{"formula": "Ga2Al2GeO8", "sg": "C2/m", "case": "temperature: 300 K", "xc": "r2SCAN", "upper cut-off frequency enclosing 50% of the integrated spectral thermal conductivity κ(ω) for 100 nm grains [cm-1]": 135, "upper cut-off frequency enclosing 90% of the integrated spectral thermal conductivity κ(ω) for 100 nm grains [cm-1]": 317}
{"formula": "TiMo2O7F2", "sg": "C2/c", "xc": "HSE06+D3", "ΔHf [eV per atom]": -2.28}